Calculated properties

r2SCAN gives Zn2(PO4)(OH) (Pnnm) a volume of the unit cell (Z = 4) of 398.9 Å³.
r2SCAN predicts that Mg3MnTe4 (P-4m2) has a unit-cell volume (Z = 1) of 265.7 Å³ and a volume per atom of 33.21 Å³.
r2SCAN+rVV10 gives monoclinic Fe2HgSe4 (No. 7) a unit cell volume (Z = 2) of 346.2 Å³.
r2SCAN predicts that HoBi (Fm-3m) (remark: not the ground state) has a cell volume V (Z = 4) of 253.4 Å³ and a volume per atom of 31.67 Å³.
r2SCAN predicts that Fe2SnGe (P-3m1) has a cell volume (72 atoms) of 1375 Å³.
PBEsol predicts that tetragonal Hf2LaMg3 (No. 123) has a conventional cell volume (Z = 1) of 139.1 Å³.
SevenNet-l3i5 (machine-learned potential) predicts that tetragonal CoCuY2 (No. 123) (remark: not the ground state) has a conventional cell volume (Z = 1) of 80.16 Å³.
PBEsol+D3(BJ) predicts that trigonal Ga3InSSe3 (No. 156) has a volume of the conventional unit cell of 187.3 Å³ and a number of formula units Z of 1.
SevenNet-0 (machine-learned potential) gives orthorhombic BaO6RuSrZr (No. 47) a unit cell volume (10 atoms) of 140.6 Å³.
CHGNet 0.3.0 (machine-learned potential) predicts that tetragonal Pt2Si2Th (No. 129) has a volume of the unit cell (Z = 2) of 180.8 Å³ and a volume per atom of 18.08 Å³.
r2SCAN gives monoclinic InKS2 (No. 5) a cell volume V (16 atoms) of 559.3 Å³ and a volume per atom of 34.95 Å³.
r2SCAN+rVV10 predicts that monoclinic Nb2PtS4Se2 (No. 12) has a conventional cell volume (Z = 2) of 365.8 Å³.
PBEsol predicts that monoclinic B4CoNi2Pt (No. 6) has a cell volume V of 68.10 Å³, a number of formula units Z of 1 and a volume per atom of 8.513 Å³.
r2SCAN predicts that cubic As4Ge3 (No. 215) has a volume of the unit cell (7 atoms) of 163.3 Å³.
PBE+U predicts that cubic BaO6SrTiZr (No. 216) has a unit cell volume of 548.2 Å³, a number of atoms in the cell of 40 and a volume per atom of 13.70 Å³.
r2SCAN gives tetragonal barium vanadium sulfide (BaVS3) (No. 123) a volume of the conventional unit cell of 107.0 Å³, a number of atoms in the cell of 5 and a volume per atom of 21.41 Å³.
r2SCAN gives trigonal Ba2InLi6 (No. 164) a unit cell volume of 264.3 Å³ and a number of atoms in the cell of 9.
PET-MAD-S 1.6 (machine-learned potential) gives rhombohedral Cu3S3TaTe (No. 160) a conventional cell volume (hexagonal axes, 24 atoms) of 529.1 Å³.
LDA gives tetragonal AgCa3In2 (No. 123) a volume of the unit cell (Z = 1) of 149.1 Å³.
r2SCAN+rVV10 gives stibnite-type BiSbSe3 a unit cell volume of 560.2 Å³ and a number of formula units Z of 4.
r2SCAN+SOC predicts that tetragonal BaNaNb2O6 (No. 123) has a conventional cell volume of 130.9 Å³ and a number of atoms in the cell of 10.
r2SCAN+rVV10 gives cubic MnPd3 (No. 221) a unit cell volume (4 atoms) of 58.83 Å³.
PBEsol predicts that trigonal F6Fr2Hf (No. 164) has a volume of the unit cell of 180.9 Å³ and a number of formula units Z of 1.
r2SCAN predicts that rhombohedral Al3As6B4N (No. 160) has a unit cell volume (hexagonal axes, Z = 3) of 691.7 Å³.
r2SCAN predicts that tetragonal As2CsTcTi (No. 119) has a volume of the unit cell of 249.8 Å³, a number of formula units Z of 2 and a volume per atom of 24.98 Å³.
PBE predicts that orthorhombic GePt3S4 (No. 47) has a conventional cell volume of 161.5 Å³ and a number of atoms in the cell of 8.
r2SCAN+rVV10 predicts that trigonal AlAu7Cu2HgO2 (No. 156) has a unit cell volume of 194.0 Å³, a number of formula units Z of 1 and a volume per atom of 14.92 Å³.
r2SCAN+rVV10 gives tetragonal CuSe3Y4 (No. 139) a unit cell volume (16 atoms) of 377.3 Å³.
MACE-MPA-0 (machine-learned potential) gives orthorhombic O6PbSnZr2 (No. 25) a unit cell volume of 151.8 Å³ and a number of formula units Z of 1.
PBEsol gives In3AlAs2Sb2 (P3m1) a cell volume of 239.0 Å³ and a number of formula units Z of 1.
r2SCANh predicts that cubic AsGa4P3 (No. 215) has a unit cell volume (8 atoms) of 165.9 Å³.
PBEsol predicts that NbWMoSi6 (Fmm2) has a unit cell volume of 492.9 Å³ and a number of formula units Z of 4.